| Crystal | Symmetry | Functional | Remark | Formation energy [eV/atom] |
|---|---|---|---|---|
| Y2RhPt | Fm-3m | DFT-r2SCAN | - | -1.07 |
| HfSrSi2O7 | #63 | vdW-DF-cx | doubtful: it includes the strain energy of another functional's geometry | -3.20 |
| SnCd14Te16 | #121 | r2SCAN+rVV10 | - | -0.40 |
| MoY3N5 | #129 | DFT-r2SCAN | - | -1.45 |